Simulation summary

r²SCAN predicts that osmium-189 Mössbauer spectra of Sc₂OsTl in P4/mmm has an isomer shift against a source of ¹⁸⁹Ir (Os) of -1.04 mm/s. r²SCAN+rVV10 predicts that osmium-189 Mössbauer spectra of C₉H₆O₃OsTe in P2₁/c has an isomer shift against a source of ¹⁸⁹Ir (Os) of -0.22 mm/s.